RuSbO4 (I4_1md) / DFT-r2SCAN / electron density-of-states effective mass 0.66 m₀ / effective density of states in the conduction band at 300 K 1.4e+19 cm^-3 / spacing of the two lowest conduction bands in the spin channel of the CBM 0.35 eV / hole effective mass m<sub>h</sub>* 2.8 m₀ / density of states effective mass of holes 6.5 m₀ / effective density of states for holes at T = 300 K 4.2e+20 cm^-3
YIrSbO (P4/nmm) / DFT-r2SCAN / average Bader volume per Y atom 14.1 Å3 / average Bader volume per Ir atom 21.4 Å3 / average Bader volume per Sb atom 24.6 Å3 / average Bader volume per O atom 13.4 Å3
Ag<sub>2</sub>CdSiTe<sub>4</sub> (I-4) / DFT-r2SCAN / calculated minimum direct energy gap 1.01 eV
MoSe<sub>2</sub>/In2Se3-oct van der Waals heterostructure / HSE06 with r2SCAN's spin-orbit shift / calculated band gap E<sub>g</sub> of the bottom layer 1.50 eV / calculated band gap E<sub>g</sub> of the top layer 1.79 eV
wurtzite aluminum arsenide, at 600 K / DFT-r2SCAN / phonon frequency at which cumulative κ<sub>lat</sub> reaches 50% of the total 78 cm⁻¹ / phonon frequency at which cumulative κ<sub>lat</sub> reaches 90% of the total 124 cm⁻¹
MgSn<sub>2</sub>O<sub>5</sub> (Cmcm), Sn on the Mg site / r2SCAN with HSE06 band edges (remark: further charges may be stable) / number of unpaired spins in charge state +2 0.00 / number of unpaired spins in charge state +1 1
Fm-3m ThN(100) on Fm-3m ScB12(100), fit 4 / r2SCAN+rVV10 / work of separation 3.13 J/m² / shortest interfacial contact distance 1.57 Å / junction contact potential -2.29 eV
ScSb (100) on YPt<sub>3</sub> (100) / r2SCAN+rVV10 / work of separation 3.31 J/m² / shortest interfacial contact distance 2.81 Å / junction contact potential -1.03 eV
La2Cu0.75Pd0.25O4 (I4/mmm), random alloy / DFT-r2SCAN / average Cu–O bond length 1.99 Å / average Pd–O bond length 2.06 Å
m-hafnium oxide, pair made of Hf-site Ta and Hf-site Ca / DFT-HSE06 (remark: the host may rearrange around Ca_Hf–Ta_Hf(+1); the host may rearrange around Ca_Hf(0)) / pairing energy ((Ca<sub>Hf</sub>-Ta<sub>Hf</sub>)<sup>+1</sup> formed from Ca<sub>Hf</sub><sup>0</sup> + Ta<sub>Hf</sub><sup>+1</sup>, isolated defects minus complex) 0.12 eV
CaAl<sub>2</sub>Se<sub>2</sub>S<sub>2</sub> (Cccm), (011) face / DFT-r2SCAN / surface energy 0.20 J/m²
YCu<sub>2</sub>O<sub>4</sub> (C2/c) / DFT-r2SCAN / convex hull distance ΔE<sub>hull</sub> 0.0 meV/atom / cohesive energy E<sub>c</sub> 5.23 eV per atom / mass per unit volume 6.13 g/cm³
MnNi<sub>7</sub> (R-3m) / DFT-r2SCAN / net magnetization 0.52 μB per atom
LiCaPuCl<sub>6</sub> (P-31c) / r2SCAN+rVV10 / convex hull distance ΔE<sub>hull</sub> 44 meV/atom / cohesive energy E<sub>c</sub> 4.19 eV per atom / mass per unit volume 3.63 g/cm³ / formation energy with SOC -2.470 eV per atom
BaRhAuSb<sub>2</sub> (P4/nmm) / r2SCAN+rVV10 / barium electric field gradient (V<sub>zz</sub>) 1.08 ×10²¹ V/m² / Ba-site field-gradient asymmetry parameter 0.00 / magnitude of C<sub>Q</sub>(Ba) 6.15 MHz / highest Ba NQR frequency 3.07 MHz / rhodium electric field gradient (V<sub>zz</sub>) -4.67 ×10²¹ V/m² / Rh-site field-gradient asymmetry parameter 0.00
Hg3CdTe4 (P-43m), temperature: 300, mass of: Hg, mass: 112.4 / Boltzmann equation in r2SCAN+rVV10, with Hg's mass set to 112.4 / mean phonon Γ/ω at 300 K (r2SCAN BTE, atomic mass of one species altered) 8.55 %